Calculated properties

formula & space group & system & theory & remark & result \\
\hline
BaMgTaN$_{3}$ & Cmcm, orthorhombic & - & GW (G₀W₀@r²SCAN) & - & computed direct gap E$_{g}$^dir 3.01 eV; VBM quasiparticle weight Z 0.76; Z factor at the conduction band edge 0.80; computed energy gap including spin-orbit interaction 2.79 eV; computed direct band gap with SOC 2.98 eV \\
CuAl2-type CuIn$_{2}$ & - & - & PET-OMat-S (machine-learned potential) & - & lowest optical-branch frequency at the BZ center (negative for an imaginary mode) 53.31 cm⁻¹ \\
Gd$_{3}$YO$_{6}$ & R-3, rhombohedral & - & r²SCAN & - & in-plane (ab) electron effective mass 0.68 m0; effective electron mass in the c direction 0.59 m0 \\
CdZn4Se4Te & R3m & - & PET-OMat-S (machine-learned potential) & without LO-TO splitting & ω$_{max}$(Γ) 220 cm⁻¹ \\
NbMnRh6 intermetallic & P4/mmm & - & r²SCAN & - & average volume per atom 14.1 Å3/atom \\
Ga2S2Te & I41md & Ti substituting for Ga, 1 in 12 & PBEsol & - & total magnetization of the cell 1 Bohr magnetons; largest on-site spin moment 0.704 Bohr magnetons \\
Sr$_{3}$MgBr$_{8}$ & C222, orthorhombic & - & r²SCAN + SOC & - & VB spin splitting 13 meV; spin-splitting coefficient α$_{VB}$ 0.10 eV Å; conduction-electron spin splitting 0.00 meV \\
Mn$_{4}$Fe$_{2}$Ga$_{3}$ & C2/m, monoclinic & - & r²SCAN & - & average volume per atom 13.1 Å3/atom \\
Al$_{3}$VO$_{6}$ & C2/c, monoclinic & - & r²SCAN+U & - & density ρ 3.84 g cm⁻³; decomposition energy (negative if stable) 34 meV atom⁻¹ \\
AgAlSiSe$_{4}$ & I-4, tetragonal & at 300 K & r²SCAN+rVV10 & - & phonon frequency at which cumulative κ$_{lat}$ reaches 50% of the total 28 cm⁻¹; phonon frequency at which cumulative κ$_{lat}$ reaches 90% of the total 94 cm⁻¹ \\
V$_{3}$W$_{4}$Cr & P4/mmm, tetragonal & - & r²SCAN & - & ⟨ε$_{2}$^inter⟩ (800–2500 nm) 33 \\
zinc-blende ZnSe & - & defect pair of Cl replacing Se and Al replacing Zn & HSE06 & the host may rearrange around Al_Zn–Cl_Se(0) & magnetic moment (q = 0) 0 Bohr magnetons \\
BiCuS$_{3}$ & Pnma, orthorhombic & - & r²SCAN & - & convex hull distance ΔE$_{hull}$ 108 meV atom⁻¹; atomization energy per atom 3.23 eV/atom; density ρ 5.40 g cm⁻³; formation energy with SOC -0.169 eV/atom \\
BiH$_{4}$Cl & P2$_{1}$/m, monoclinic & - & r²SCAN+rVV10 shifted to the HSE06 gap & - & computed offset of the absorption onset above the band gap 0.04 eV; η$_{max}$ of an ideal 0.5 μm thick solar cell (direct transitions only) 24.7 % \\
CsRbGa$_{3}$ & I4/mmm, tetragonal & - & HSE06 & - & computed bandgap 0.25 eV \\
Rb2SrSnTe4 & I-42m & - & rev-vdW-DF2 & - & lowest optical-branch frequency at the BZ center (negative for an imaginary mode) 40.93 cm⁻¹ \\